Computed values

HfNiAs2 (space group Pnma) | r²SCAN+rVV10 | cell volume: 272.3 Å³ | number of formula units Z: 4 | volume per atom: 17.02 Å³
Ba3Y2O6 (space group I4/mmm, no. 139) | r2SCAN | cell volume (22 atoms): 411.0 Å³
AuSeO4 (space group I-4, no. 82) | r2SCAN | cell volume: 175.4 Å³ | number of atoms in the cell: 12
Hg3ZnSeTe3 (space group Pm, no. 6) | LDA | cell volume: 238.5 Å³ | number of formula units Z: 1
NaNbO3 (sodium niobate) (space group R3c, no. 161) | LDA | cell volume (hexagonal axes, Z = 6): 352.8 Å³
W3Re (space group Immm, no. 71) | PBEsol | cell volume (Z = 2): 123.4 Å³
AuBr3 (gold(III) bromide) (space group P-1, no. 2) | PBEsol+D3(BJ) | cell volume: 220.4 Å³ | number of formula units Z: 2
PbTe3 (space group I4/mmm, no. 139) | r²SCAN+rVV10 | cell volume (8 atoms): 263.4 Å³
Sn3C2Ge (space group P63mc, no. 186) | r2SCAN | cell volume: 238.0 Å³ | number of formula units Z: 2
In6Ga2Te6SeS (space group P1) | PBEsol | cell volume: 423.1 Å³ | number of atoms in the cell: 16
La3ThPO5 (space group P3m1, no. 156) | PBE | cell volume (10 atoms): 181.6 Å³
Zn3BeTe4 (space group R3m, no. 160) | r²SCAN+rVV10 | cell volume (hexagonal axes, 24 atoms): 640.6 Å³
ordered W0.25Mo0.75S2 (space group P63/mmc, no. 194) | rev-vdW-DF2 | cell volume: 428.9 Å³ | number of atoms in the cell: 24 | volume per atom: 17.87 Å³
ZnSnSbP (space group Cc, no. 9) | HSE06 | cell volume: 429.6 Å³ | number of atoms in the cell: 16 | volume per atom: 26.85 Å³
GaPS2Se2 (space group C2, no. 5) | TM | cell volume: 283.3 Å³ | number of formula units Z: 2
PSeS (space group C2/m, no. 12) | PET-OMat-S+D3(BJ) (machine-learned potential) | cell volume: 509.8 Å³ | number of atoms in the cell: 24